DFT results

Crystal & Space group & Method & Result \\
\hline
alpha-PtO$_{2}$ & P6$_{3}$mc & HSE06+D3 & volume of the unit cell 68.70 Å³; number of formula units Z 2 \\
MgCd7Si4 & P-43m & PBEsol & volume of the unit cell (12 atoms) 256.1 Å³ \\
Ni$_{3}$Nb & Pm$\bar{3}$m & PBE & volume of the unit cell (Z = 1) 49.98 Å³ \\
Cu$_{4}$PdY & F$\bar{4}$3m & r2SCAN & volume of the unit cell 345.1 Å³; number of formula units Z 4 \\
PbTi$_{2}$Zr$_{2}$Sb & I4mm & HSE06 & volume of the unit cell 250.1 Å³; number of formula units Z 2 \\
Nb3Hf2VGeSi2 & Amm2 & r2SCAN & volume of the unit cell 303.9 Å³; number of atoms in the cell 18 \\
TlSbO$_{2}$ & C2/c & r²SCAN+rVV10 & volume of the unit cell (Z = 4) 318.2 Å³ \\
SnFe$_{8}$ & I4/mmm & PET-OMat-S (machine-learned potential) & volume of the unit cell 229.7 Å³; number of formula units Z 2 \\